formula	space group	case	method	surface ionization energy [eV]
rhombohedral Pb2O3 (lead sesquioxide)	#148	(01-18) surface plane, top layer Pb, then half a layer of O, half a layer of O, Pb, half a layer of O, Pb, half a layer of O, Pb, 2 O and Pb, from the bulk band edges	HSE	6.14